{"compound": "VFeRhPt", "space_group": "Pmmm", "method": "LAK", "remark": "doubtful", "total magnetization [μB per formula unit]": 1.72}
{"compound": "BaTm2CuO5", "space_group": "Pnma", "method": "revPBE", "remark": "in its own antiferromagnetic order; 4f moments left out", "total magnetization [μB per formula unit]": 0.00}